Calculated properties

Crystal	Space group	Case	Functional	Remark	Result
KLiNp2Br8	P-1	-	r²SCAN+U	-	shortest Li–Br bond length 2.72 angstrom; shortest Np–Br bond length 2.86 angstrom; shortest K–Br bond length 3.17 angstrom
Nb4NiP	P4/mcc	-	r2SCAN	-	phonon energy at which the cumulative resistivity at 77 K reaches 50% of its total 17 meV
Pt5Ga3 on 3C-SiC(110)	-	-	r2SCAN	-	energy per unit interface area 0.65 J/m²
InZnIr₂	P4/mmm	-	r2SCAN	-	mean ε2 over 800–2500 nm (interband only, no Drude term) 16
Zn₂MgSe₃	Cc	Zn antisite on the Se site, under growth conditions most conducive to the defect, on the 4a site at (0.37, 0.24, 0.63)	r²SCAN with HSE06 band edges	further charges may be stable	formation energy at the VBM for charge state +2 -0.16 eV; formation energy at the VBM for charge state +1 1.31 eV; formation energy at the VBM for charge state 0 2.93 eV; formation energy at the VBM for charge state -1 5.35 eV; formation energy at the VBM for charge state -2 8.30 eV
(110) VY₃O₇ surface	C222₁	O-terminated, with 2 O beneath, from the bulk band edges	r2SCAN	-	surface electron affinity (EA) 4.8 eV
Al₂ZnSe₄	C2/m	-	a fit to the RPA's screening (on r²SCAN's bands)	-	reciprocal screening length 1.24 Å⁻¹
ZrNb2C3	P-3m1	-	r²SCAN with the coupling to phonons	-	r2SCAN Sommerfeld coefficient 6.80 mJ/(mol K²)
CsKTe	F-43m	-	r2SCAN	-	lowest optical phonon frequency at Γ (imaginary shown as negative) 76.56 cm^-1
VRb₂TeSe₂	C2/m	-	r²SCAN+rVV10	-	largest on-site spin moment (sphere-integrated) 0.50 μ_B
Zn₅Au₂Ba	Immm	-	r2SCAN	-	number of electrons in occupied 5p states per Ba atom 6.0; centroid of the occupied Ba 5p PDOS (EF = 0) -13.43 eV; number of electrons in occupied 5d states per Au atom 9.8; centroid of the occupied Au 5d PDOS (EF = 0) -4.95 eV; number of electrons in occupied 3d states per Zn atom 10; centroid of the occupied Zn 3d PDOS (EF = 0) -7.43 eV
CdMg₅O₆	P3̄m1	temperature: 900, bands: hse06, carriers: electrons, doping: 19	strained cells' stresses (r²SCAN)	-	longitudinal elastic constant supplied to AMSET 307 GPa
InGa3Al2Sb6	Cm	-	PBEsol	-	volume 30 Å³ per atom
Ba2YScO5	Cmc21	-	r2SCAN	-	Kurtz–Perry effective second-harmonic generation coefficient dKP 1.87 pm/V; maximum SHG coefficient d for parallel pump and harmonic polarizations 3.09 pm/V; Miller δ 0.073 pm/V
Sr2ScRuO6	R-3	neutral O vacancy, 30-atom cell	HSE06	not the ground state	calculated max. energy gap near EF 0.657 eV; calculated E_gap (HOMO-LUMO) 0.052 eV; net spin magnetic moment per cell 7 μ_B; largest atomic spin magnetic moment 1.697 μ_B
IrV₁₂Ge₃	Pmmm	-	r2SCAN	-	real part of the relative permittivity at 633 nm -4.4; imaginary permittivity ε″ at 633 nm 32